{"compound": "tetragonal AlRe2", "space_group": "I4/mmm", "method": "r2SCAN", "net magnetic moment [μB/formula unit]": 0.00}
{"compound": "cubic Hg3Mg", "space_group": "Pm-3m", "method": "r2SCAN", "net magnetic moment [μB/formula unit]": 0.00}